HSE06 hybrid DFT predicts that V7Ag [Im-3m] has a volume of the conventional unit cell (16 atoms) of 215.1 Å³ and a volume per atom of 13.44 Å³. r²SCAN+rVV10 predicts that RbBS2 [R-3c, #167] has a unit cell volume (hexagonal axes, 72 atoms) of 1907 Å³. DFT (PBEsol) gives WCu5 [Amm2, #38] a unit cell volume of 147.7 Å³, a number of atoms in the cell of 12 and a volume per atom of 12.31 Å³. DFT (PBEsol) gives Al2PAs [P3m1] a unit cell volume of 86.81 Å³ and a number of atoms in the cell of 4. B3LYP gives matlockite-type barium chloride fluoride a volume of the conventional unit cell (6 atoms) of 146.8 Å³ and a volume per atom of 24.47 Å³. DFT (PBEsol) gives MgTa3B8 [P6/mmm] a unit cell volume (12 atoms) of 110.0 Å³. PET-OMat-S (machine-learned potential) gives Nb3Sb [Pm-3n] a unit cell volume of 150.5 Å³, a number of atoms in the cell of 8 and a volume per atom of 18.81 Å³. DFT (PBEsol) predicts that CdZn3Se2STe [Cm, #8] has a cell volume V (16 atoms) of 387.3 Å³ and a volume per atom of 24.21 Å³.